DFT results

NaYAsBr in P4/mmm (biaxially strained by -2% in the (001) plane) was studied in PBEsol, where its perpendicular strain ε⊥ along the (001) normal equals 0.685 %.

KLaSn2O6 in P4/mmm (biaxially strained by +1% in the (001) plane) was studied in r2SCAN, where its perpendicular strain ε⊥ along the (001) normal equals -0.603 %.

Within PBEsol, rutile ruthenium dioxide (biaxially strained by -1.5% in the (001) plane) is found to have a perpendicular strain ε⊥ along the (001) normal of 1.121 %.